{"formula": "NiPd₂O₃", "sg": "No. 8", "xc": "r2SCAN+U", "conventional cell volume (Z = 26) [Å³]": 1777, "volume per atom [Å³]": 11.39}
{"formula": "Cd₂SSe", "sg": "No. 123", "xc": "AM05", "conventional cell volume [Å³]": 84.95, "number of formula units Z": 1}